Ba3Sr3La2In8 in I4/mmm, #139 was studied in PBEsol, where its S-wave velocity of the polycrystalline material equals 1.757 km s⁻¹ and its θ_D from the mean sound velocity equals 181.4 K.